Computed values

Formula; Method; Remark; Cahill-Pohl minimum thermal conductivity at 300 K [W/(m K)]; Cahill-Pohl minimum thermal conductivity at high temperature [W/(m K)]; Longitudinal speed of sound [km/s]; Transverse speed of sound [km/s]
amorphous Al0.69Si0.31O0.97N0.457; r²SCAN+rVV10; a learned potential made the glass; 1.5; 2.0; 8.35; 4.68